Compound, Space group, Functional, Volume of the unit cell (6 atoms) [Å³], Volume per atom [Å³]
Co3YB2, P6/mmm, DFT-PBEsol, 63.12, 10.52